Calculated properties

[DFT (r2SCAN)] Ti4TaRh3 (space group P4/mmm): volume of the conventional unit cell (8 atoms) = 123.0 Å³
[DFT (r2SCAN)] Hf3Ti2Sb3 (space group P63/mcm): cell volume = 322.7 Å³, number of atoms in the cell = 16
[DFT (r2SCAN)] Sc9GaAl2 (space group P4/mmm): unit cell volume = 259.8 Å³, number of formula units Z = 1
[r2SCAN+rVV10] KPdAlBr6 (space group P21/m): cell volume (Z = 2) = 572.8 Å³
[r2SCAN0] LiPF6 (lithium hexafluorophosphate) (space group P-31c): unit cell volume (Z = 2) = 159.7 Å³
[PET-OMat-S (machine-learned potential)] AgCuAl2 (space group Fm-3m): unit cell volume = 239.4 Å³, number of formula units Z = 4, volume per atom = 14.96 Å³
[DFT (r2SCAN)] RhPd2Ga3 (space group P4/mmm): volume of the unit cell (6 atoms) = 85.44 Å³, volume per atom = 14.24 Å³
[MACE-MPA-0 (machine-learned potential)] Fe3Co3Pd4 (space group P3m1): cell volume (Z = 1) = 133.5 Å³